crystal & symmetry & theory & result \\
\hline
orthorhombic RuIr2Sn7 & Fmm2, no. 42 & r²SCAN & unit cell volume 1667 Å³; number of atoms in the cell 80 \\
trigonal K3ClI2 & P-3m1, no. 164 & r²SCAN & unit cell volume 238.2 Å³; number of atoms in the cell 6; volume per atom 39.70 Å³ \\
CeRu4Sn6 & I-42m & SevenNet-0 (machine-learned potential) & unit cell volume 474.9 Å³; number of atoms in the cell 22; volume per atom 21.59 Å³ \\
C14 NbCr2 & - & GGA-PBEsol & unit cell volume (Z = 4) 162.0 Å³ \\
Ba2NbSbO6 & R3 & r²SCAN & unit cell volume (hexagonal axes) 492.6 Å³; number of formula units Z 3 \\
cubic CdHgNi4O8 & F-43m, no. 216 & CHGNet 0.3.0 (machine-learned potential) & unit cell volume 652.7 Å³; number of formula units Z 4; volume per atom 11.66 Å³ \\
tetragonal Ba2IrAuN & P4/mmm, no. 123 & GGA-PBEsol & unit cell volume 120.7 Å³; number of formula units Z 1 \\
trigonal Zn2Sb2Te5 & P-3m1, no. 164 & PBE+D3(BJ) & unit cell volume 244.9 Å³; number of formula units Z 1 \\
hexagonal ordered Ba0.25Ca0.75 & P63/mmc, no. 194 & r²SCAN & unit cell volume 777.9 Å³; number of atoms in the cell 16 \\
cubic MgZrAuAg & F-43m, no. 216 & LDA & unit cell volume (16 atoms) 284.1 Å³ \\
monoclinic Rb2NaRhI4Br2 & C2/m, no. 12 & LDA & unit cell volume 673.0 Å³; number of atoms in the cell 20 \\
tetragonal TiTaPd2 & P4/mmm, no. 123 & r²SCAN & unit cell volume 62.92 Å³; number of formula units Z 1 \\
orthorhombic Mg2Ir2Li3Zn & C222, no. 21 & LDA & unit cell volume (Z = 2) 216.6 Å³ \\
trigonal BaCa2Bi2 & P-3m1, no. 164 & GGA-PBE & unit cell volume 206.3 Å³; number of atoms in the cell 5 \\
orthorhombic K2Sb(SO4)F3 & P212121, no. 19 & r²SCAN & unit cell volume 718.5 Å³; number of formula units Z 4 \\
monoclinic Sc3SeS & P2/m, no. 10 & SevenNet-0 (machine-learned potential) & unit cell volume (10 atoms) 208.3 Å³ \\
monoclinic LiSc2Be8P8 & C2/m, no. 12 & r²SCAN & unit cell volume (Z = 2) 560.1 Å³ \\
tetragonal AgGaSeTe & P4mm, no. 99 & LDA & unit cell volume 85.65 Å³; number of formula units Z 1 \\
orthorhombic BaSrBi & Imm2, no. 44 & GGA-PBEsol & unit cell volume 488.8 Å³; number of atoms in the cell 12; volume per atom 40.73 Å³ \\
rhombohedral ordered Hg0.75Zn0.25Te & R3m, no. 160 & HISS & unit cell volume (hexagonal axes, 24 atoms) 792.2 Å³; volume per atom 33.01 Å³ \\
triclinic TlAgV2O4(PO4)2 & P-1, no. 2 & HSE & unit cell volume 531.0 Å³; number of formula units Z 2 \\
Pd & Cmcm & AM05 & unit cell volume 60.65 Å³; number of atoms in the cell 4 \\
monoclinic Ru3NiGe4 & Pm, no. 6 & r²SCAN & unit cell volume (8 atoms) 115.3 Å³; volume per atom 14.41 Å³ \\
MgZrNi4 & F-43m & LDA & unit cell volume 301.8 Å³; number of atoms in the cell 24 \\
cubic SiGe7 & P-43m, no. 215 & GGA-PBE & unit cell volume 187.8 Å³; number of formula units Z 1; volume per atom 23.47 Å³ \\
rhombohedral ordered CdS0.4Se0.4Te0.2 & R3m, no. 160 & GGA-PBEsol & unit cell volume (hexagonal axes) 663.0 Å³; number of atoms in the cell 30; volume per atom 22.10 Å³ \\
triclinic MgPbTeSe & P-1, no. 2 & HSE & unit cell volume (8 atoms) 219.5 Å³ \\
Rh4B & Pm-3m & GGA-PBE & unit cell volume (Z = 1) 66.75 Å³ \\
NaCl-type chromium monocarbide & - & HSE & unit cell volume (8 atoms) 71.02 Å³ \\
orthorhombic RbPSe6 & Pca21, no. 29 & rev-vdW-DF2 & unit cell volume (32 atoms) 909.4 Å³ \\
monoclinic magnesium molybdate & C2/c, no. 15 & rVV10 & unit cell volume 289.7 Å³; number of formula units Z 4 \\
orthorhombic niobium diselenide & Cmcm, no. 63 & rev-vdW-DF2 & unit cell volume (Z = 4) 265.2 Å³ \\